First-principles data

Q: What does r2SCAN give for Pt8AuB5 [C2/m]?
A: The platinum 5d occupation number per atom is 8.8, the occupied Pt 5d band centre relative to EF is -4.34 eV, the gold 5d occupation number per atom is 9.7, the occupied Au 5d band centre relative to EF is -4.07 eV, the boron 2p occupation number per atom is 2.5 and the occupied B 2p band centre relative to EF is -5.83 eV.

Task: estimate the r2SCAN+rVV10 result for Ge2SiAs3 [#12].
Answer: germanium 4s occupation number per atom 1.3, occupied Ge 4s band center relative to the valence band maximum -9.32 eV, germanium 4p occupation number per atom 2.5, silicon 3p occupation number per atom 2.5, arsenic 4s occupation number per atom 1.7 and occupied As 4s band center relative to the valence band maximum -10.69 eV

Q: What does r2SCAN give for NaNiMnTe3 [#11]?
A: The tellurium 5p occupation number per atom is 4.7 and the occupied Te 5p band centre relative to EF is -2.83 eV.

Q: What does r2SCAN give for CeNiSn [#194]?
A: The cerium 5d occupation number per atom is 2.3, the occupied Ce 5d band centre relative to EF is -2.21 eV, the cerium 4f occupation number per atom is 1.1, the occupied Ce 4f band centre relative to EF is -0.31 eV, the nickel 3d occupation number per atom is 8.9 and the occupied Ni 3d band centre relative to EF is -1.52 eV.

Task: estimate the r2SCAN result for ErScO2Se [P21/m].
Answer: selenium 4p occupation number per atom 4.9 and occupied Se 4p band center relative to the valence band maximum -1.60 eV

Q: What does r2SCAN give for Y2Ir5P2 [#123]?
A: The yttrium 4d occupation number per atom is 2.2, the occupied Y 4d band centre relative to EF is -3.25 eV, the iridium 5d occupation number per atom is 7.9, the occupied Ir 5d band centre relative to EF is -2.99 eV, the phosphorus 3p occupation number per atom is 3.4 and the occupied P 3p band centre relative to EF is -5.85 eV.

Q: What does r2SCAN+rVV10 give for C16H10N4O4PbS2 [P2/c]?
A: The lead 6s occupation number per atom is 1.9, the occupied Pb 6s band center relative to the valence band maximum is -6.21 eV, the lead 6p occupation number per atom is 1.0, the occupied Pb 6p band center relative to the valence band maximum is -3.31 eV, the carbon 2p occupation number per atom is 2.6 and the occupied C 2p band center relative to the valence band maximum is -5.36 eV.

Q: What does r2SCAN give for LiPbRhF6 [#163]?
A: The fluorine 2p occupation number per atom is 5.6 and the occupied F 2p band center relative to the valence band maximum is -4.46 eV.

Q: What does r2SCAN give for PdRhO4 [#14]?
A: The palladium 4d occupation number per atom is 7.9, the occupied Pd 4d band centre relative to EF is -4.54 eV, the rhodium 4d occupation number per atom is 6.9, the occupied Rh 4d band centre relative to EF is -3.71 eV, the oxygen 2p occupation number per atom is 4.8 and the occupied O 2p band centre relative to EF is -4.32 eV.

Task: estimate the r2SCAN result for Y2ZnPdO6 [#14].
Answer: yttrium 4d occupation number per atom 1.2, occupied Y 4d band center relative to the valence band maximum -3.17 eV, zinc 3d occupation number per atom 9.9, occupied Zn 3d band center relative to the valence band maximum -4.80 eV, palladium 4d occupation number per atom 7.9 and occupied Pd 4d band center relative to the valence band maximum -3.68 eV

Task: estimate the r2SCAN+U result for ZnScMo3O8 [#9].
Answer: oxygen 2p occupation number per atom 5.0 and occupied O 2p band center relative to the valence band maximum -4.07 eV

Task: estimate the r2SCAN result for Rb2Pt(H2O2)(CN)4 [#15].
Answer: oxygen 2p occupation number per atom 4.5, occupied O 2p band center relative to the valence band maximum -4.83 eV, nitrogen 2p occupation number per atom 3.7, occupied N 2p band center relative to the valence band maximum -3.72 eV, hydrogen 1s occupation number per atom 0.3 and occupied H 1s band center relative to the valence band maximum -7.76 eV